First-principles data

TaNbAs$_4$ (Cm), -1.5% [001] uniaxial strain
functional: DFT (PBEsol)
lowest optical phonon frequency at Γ (imaginary shown as negative): 127.5 cm-1

MnCo$_2$Pb (Fm$\bar{3}$m)
functional: DFT-LDA
lowest optical phonon frequency at Γ (imaginary shown as negative): 192.4 cm-1

AuInAg2 (P4/mmm)
functional: PET-OMat-S (machine-learned potential)
lowest optical phonon frequency at Γ (imaginary shown as negative): 56.22 cm-1

CdZn3S3Te (P3m1), at 1 GPa
functional: DFT (PBEsol)
lowest optical phonon frequency at Γ (imaginary shown as negative): 36.26 cm-1